At the r2SCAN level, Ni1 Rh2 Ta1 in Amm2, no. 38 shows a calculated energy band gap of 0.00 eV.

At the HSE06 level, Cu4 Ge1 S6 Ti1 in Cm, no. 8 shows a calculated energy band gap of 1.07 eV.

At the HSE06 level, Na3NpZr2N6 in C2/m shows a calculated energy band gap of 1.96 eV.

At the evGW@r2SCAN level, Mg2 O3 S1 Zn2 in Cm, no. 8 shows a calculated energy band gap of 3.37 eV.